DFT results

MACE-MPA-0 (machine-learned potential) run on ZnCuO₂ (#187) finished: volume of the unit cell = 45.49 Å³, number of formula units Z = 1
GGA-PBEsol run on FeLiPO₄ (#43) finished: volume of the unit cell (56 atoms) = 572.2 Å³